Simulation summary

With GGA-PBE, we obtain for InGaAlP3 (space group Imm2) a cell volume V of 271.1 Å³ and a number of atoms in the cell of 12.
Calculations on Yb<sub>2</sub>GeS<sub>4</sub> (space group P2<sub>1</sub>/m, #11) with r2SCAN meta-GGA yield a cell volume of 312.8 Å³, a number of atoms in the cell of 14 and a volume per atom of 22.34 Å³.
Calculations on Ta<sub>2</sub>Si<sub>3</sub>C<sub>4</sub>Ge (space group I-4m2, #119) with HSE06 hybrid DFT yield a conventional cell volume of 271.8 Å³ and a number of atoms in the cell of 20.
With EAM (force field), we obtain for Pt<sub>3</sub>AgCu<sub>4</sub> (space group Pmm2, #25) a unit cell volume of 105.9 Å³, a number of atoms in the cell of 8 and a volume per atom of 13.24 Å³.
Calculations on MgSnCl6 (space group R-3) with PBEsol+D3 yield a unit-cell volume (hexagonal axes) of 545.7 Å³ and a number of atoms in the cell of 24.
Calculations on Ba<sub>2</sub>PtIrN<sub>2</sub> (space group P4<sub>2</sub>/mnm, #136) with r2SCAN meta-GGA yield a volume of the unit cell (Z = 2) of 251.2 Å³ and a volume per atom of 20.93 Å³.
Calculations on PbSn2O6 (space group P42/mnm) with r2SCAN meta-GGA yield a unit cell volume (Z = 2) of 228.8 Å³.
Calculations on TaGa<sub>3</sub> (space group I4/mmm, #139) with PET-OMat-S (machine-learned potential) yield a cell volume V of 128.2 Å³, a number of formula units Z of 2 and a volume per atom of 16.03 Å³.
Calculations on TaV<sub>2</sub>SiC<sub>4</sub> (space group P3m1, #156) with GGA-PBEsol yield a unit cell volume of 92.73 Å³, a number of formula units Z of 1 and a volume per atom of 11.59 Å³.
Calculations on MnIr<sub>5</sub> (space group P2/m, #10) with r2SCAN meta-GGA yield a volume of the conventional unit cell of 84.15 Å³ and a number of atoms in the cell of 6.
Calculations on IrIn<sub>2</sub> (space group Fm-3m, #225) with HSE06 hybrid DFT yield a unit cell volume of 256.1 Å³, a number of atoms in the cell of 12 and a volume per atom of 21.34 Å³.
Calculations on Ge<sub>2</sub>SiC (space group Pmm2, #25) with r2SCAN meta-GGA (remark: doubtful: the k-mesh, or the interpolation on it, may be too coarse) yield a volume of the conventional unit cell of 63.72 Å³ and a number of atoms in the cell of 4.
Calculations on stannite copper cadmium tin selenide (space group I-42m, #121) with r²SCAN+D3(BJ)+SOC yield a cell volume V of 385.9 Å³, a number of formula units Z of 2 and a volume per atom of 24.12 Å³.
With EAM (force field), we obtain for hcp iron a cell volume V (2 atoms) of 23.42 Å³ and a volume per atom of 11.71 Å³.
Calculations on orthorhombic yttrium fluoride (space group Pnma, #62) with revTPSS yield a volume of the conventional unit cell (16 atoms) of 193.6 Å³.
Calculations on alpha-silicon nitride with PET-MAD-S 1.6 (machine-learned potential) yield a unit cell volume of 292.2 Å³ and a number of atoms in the cell of 28.